Computed values

compound	space group	case	theory	incompressibility [GPa]	measured
Ba₄Mg₃In₂	#12	-	r2SCAN	17	-
barium metatitanate (BaTiO₃)	#221	on the lattice of BaTaO3	PBEsol	126	unstrained BaTiO3 (cubic perovskite, Pm-3m): bulk modulus = 200 GPa
LaCuNiGe2	I-4m2	-	PET-OMat-S (machine-learned potential)	99	-
WMnPt6	P4/mmm	-	r2SCAN	252	-